First-principles data

formula & symmetry & functional & remark & result \\
\hline
SnPbGe$_3$Si$_3$ & Pm & hybrid DFT (HSE06) & - & cell volume V (Z = 1) 199.1 Å³ \\
Cu-Ag-Al compound Cu$_5$AgAl$_6$ & P2/m & DFT (r2SCAN) & - & unit cell volume (12 atoms) 163.0 Å³ \\
Ga$_2$Al$_2$N$_3$P & Pmm2 & DFT (r2SCAN) & - & conventional cell volume (8 atoms) 102.5 Å³ \\
33R-silicon carbide & R3m & PET-OMat-S (machine-learned potential) & - & unit cell volume (hexagonal axes) 692.0 Å³; number of formula units Z 33; volume per atom 10.49 Å³ \\
Li2TaSbO6 & R3 & revPBE & - & unit cell volume (hexagonal axes, 30 atoms) 329.6 Å³; volume per atom 10.99 Å³ \\
cubic CaCrO$_3$ & - & r2SCAN+rVV10 & not the ground state & unit-cell volume 52.38 Å³; number of atoms in the cell 5; volume per atom 10.48 Å³ \\
Ru2HfGe2 & I4/mmm & DFT (PBEsol) & - & volume of the unit cell 162.3 Å³; number of formula units Z 2; volume per atom 16.23 Å³ \\
NbWSSe$_3$ & P3m1 & rVV10 & - & volume of the conventional unit cell 128.5 Å³; number of atoms in the cell 6 \\
S$_5$O$_4$ & P1 & rev-vdW-DF2 & - & volume of the conventional unit cell 151.7 Å³; number of atoms in the cell 9 \\
sodium calcium plutonium oxide (Na$_2$CaPuO$_4$) & P2/m & DFT (r2SCAN) & - & unit cell volume 111.9 Å³; number of atoms in the cell 8; volume per atom 13.99 Å³ \\
Mn$_2$GaC MAX phase & - & DFT (r2SCAN) & - & unit cell volume 90.32 Å³; number of formula units Z 2; volume per atom 11.29 Å³ \\
PtPdNiGa & Pmmm & PET-OMat-S (machine-learned potential) & - & volume of the conventional unit cell 55.86 Å³; number of formula units Z 1 \\
AgAs$_{2}$Ba$_{2}$Cu & P-6m2 & hybrid DFT (HSE06) & - & unit cell volume 160.6 Å³; number of atoms in the cell 6; volume per atom 26.76 Å³ \\
gallium aluminum nitride (GaAlN$_2$) & P3m1 & DFT (PBEsol) & - & unit-cell volume 87.32 Å³; number of formula units Z 2 \\
Ga$_2$SeS & P-6m2 & PBE+D3(BJ) & - & conventional cell volume 185.0 Å³; number of formula units Z 2; volume per atom 23.12 Å³ \\
Gd-Cu-In compound GdCu$_4$In & F-43m & BEEF-vdW & - & volume of the conventional unit cell 397.1 Å³; number of formula units Z 4; volume per atom 16.55 Å³ \\
V-Mn-Sn compound VMn$_2$Sn & Fm-3m & SevenNet-0 (machine-learned potential) & - & volume of the unit cell (16 atoms) 219.3 Å³ \\
K2SiH5F & I4mm & DFT (r2SCAN) & - & unit cell volume 240.5 Å³; number of formula units Z 2; volume per atom 13.36 Å³ \\
B2 KCl & Pm-3m & DFT (r2SCAN) & - & unit cell volume (Z = 1) 53.49 Å³; volume per atom 26.75 Å³ \\
vanadium iron boride (V$_{11}$Fe$_6$B$_2$) & Cmmm & DFT (r2SCAN) & - & cell volume 457.5 Å³; number of formula units Z 2 \\
Li$_3$NbSeTe$_3$ & R3m & DFT (PBEsol) & - & volume of the conventional unit cell (hexagonal axes, Z = 3) 608.4 Å³ \\
Ge$_2$Ta$_4$N$_3$ & P-6m2 & DFT (r2SCAN) & - & volume of the conventional unit cell 116.2 Å³; number of atoms in the cell 9 \\
zirconium nickel silicide (ZrNiSi$_4$) & P2/c & DFT (PBEsol) & - & volume of the conventional unit cell 181.5 Å³; number of formula units Z 2; volume per atom 15.13 Å³ \\
MoZn6 & Fm-3m & DFT (r2SCAN) & - & conventional cell volume (28 atoms) 442.4 Å³ \\
Ag$_3$VS$_3$Te & R3m & hybrid DFT (HSE06) & - & volume of the unit cell (hexagonal axes, 24 atoms) 691.9 Å³ \\
β-brass (CuZn) & Pm-3m & WC & - & cell volume V 24.50 Å³; number of formula units Z 1 \\
strontium arsenide (SrAs) & P-62m & r2SCAN+rVV10 & - & unit-cell volume 366.7 Å³; number of atoms in the cell 12 \\
MgMoO4 & R-3c & DFT (r2SCAN) & - & cell volume V (hexagonal axes, Z = 18) 1615 Å³ \\
strontium molybdenum oxide (SrMo$_2$O$_7$) & C2/c & DFT (r2SCAN) & - & unit cell volume 702.0 Å³; number of formula units Z 4 \\
wadeite-type potassium tetrasilicate & - & revTPSS & - & unit cell volume (30 atoms) 367.2 Å³ \\
Ba-Ca-Ag compound BaCa$_5$Ag$_2$ & Immm & DFT (r2SCAN) & - & cell volume V 602.4 Å³; number of atoms in the cell 16 \\
yttrium scandium aluminum nitride (Y$_6$ScAlN$_8$) & C2/m & DFT (PBEsol) & - & unit cell volume 422.2 Å³; number of formula units Z 2 \\